crystal	symmetry	case	method	remark	result
TaI2Cl2	Immm, orthorhombic	Cl-site vacancy, μ_i fixed by the host's decomposition phases	r2SCAN+rVV10 with HSE06 band edges	-	charge-state +1 formation energy (E_F at the VB maximum) -0.08 eV; charge-state 0 formation energy (E_F at the VB maximum) 1.29 eV
gallium nitride	-	Sr atom occupying a Ga lattice site, growth conditions most conducive to defect formation	r2SCAN with HSE06 band edges	further charges may be stable	charge-state 0 formation energy (E_F at the VB maximum) 4.50 eV; charge-state -1 formation energy (E_F at the VB maximum) 5.42 eV
Tb3CuSnS7	P63, hexagonal	Cu-on-Tb antisite, growth conditions most conducive to defect formation	r2SCAN with HSE06 band edges	-	charge-state -1 formation energy (E_F at the VB maximum) 2.90 eV; charge-state -2 formation energy (E_F at the VB maximum) 4.18 eV; charge-state -3 formation energy (E_F at the VB maximum) 6.98 eV; charge-state -4 formation energy (E_F at the VB maximum) 9.01 eV
magnesium cyanamide	P63/mmc, hexagonal	Cu atom occupying a Mg lattice site, growth conditions most conducive to defect formation	r2SCAN with HSE06 band edges	-	charge-state +1 formation energy (E_F at the VB maximum) 2.84 eV; charge-state 0 formation energy (E_F at the VB maximum) 3.60 eV; charge-state -1 formation energy (E_F at the VB maximum) 5.86 eV
β-HfMo2O8	C2/c	interstitial O, in the growth that favours it most	r2SCAN with HSE06 band edges	-	charge-state 0 formation energy (E_F at the VB maximum) 2.37 eV; charge-state -1 formation energy (E_F at the VB maximum) 6.35 eV; charge-state -2 formation energy (E_F at the VB maximum) 8.84 eV
cesium tetrathioarsenate	Pnma, orthorhombic	As-site vacancy, growth conditions most conducive to defect formation	r2SCAN+rVV10 with HSE06 band edges	-	charge-state -3 formation energy (E_F at the VB maximum) 10.34 eV
BaAl2(P2O7)2	P-1, triclinic	O-site vacancy, Wyckoff position 2i (0.07, 0.68, 0.26), at the chemical potential limit that most favours the defect	r2SCAN with HSE06 band edges	-	charge-state +2 formation energy (E_F at the VB maximum) -3.47 eV; charge-state +1 formation energy (E_F at the VB maximum) -0.99 eV; charge-state 0 formation energy (E_F at the VB maximum) 1.52 eV; charge-state -1 formation energy (E_F at the VB maximum) 8.32 eV; charge-state -2 formation energy (E_F at the VB maximum) 15.13 eV
Li3SbO4	P2/c	Si on Sb's site, in the growth that favours it most	r2SCAN with HSE06 band edges	-	charge-state 0 formation energy (E_F at the VB maximum) 2.45 eV; charge-state -1 formation energy (E_F at the VB maximum) 4.15 eV